Computed values

Compound, Space group, System, Theory, Remark, Result
ordered Mg₀.₂Cd₀.₈Te, R3m, "V_Te, site 3a at 0 0 0.55, in the growth that favours it most", r2SCAN+rVV10 with HSE06 band edges, further charges may be stable, midgap formation energy 1.67 eV
La8As4Se3, C2/m, -, r2SCAN+rVV10, -, worst-axis ρ_0λ 31.2 ×10⁻¹⁶ Ω m²
ottemannite tin sesquisulfide, -, conduction electrons, r2SCAN with spin–orbit coupling, "The undoped crystal's own electrons and holes change the coefficient by 10 μV/K or more up to 10¹⁹ per cm³ at 900 K, and the second set's often at heavier doping and lower temperature too. Those values hang on the gap, and on giving electrons and holes the same relaxation time. r2SCAN usually makes a gap too narrow. HSE06 gives these bands a gap of 1.23 eV", S at carrier concentration 1e+18 cm⁻³ and T = 900 K -285 μV/K; S at carrier concentration 1e+19 cm⁻³ and T = 900 K -491 μV/K; S at carrier concentration 1e+20 cm⁻³ and T = 900 K -316 μV/K; S at carrier concentration 1e+21 cm⁻³ and T = 900 K -119 μV/K
Tc₇U₄Si₆, Im3̄m, -, r2SCAN meta-GGA, -, total magnetic moment per atom 0.16 μB/atom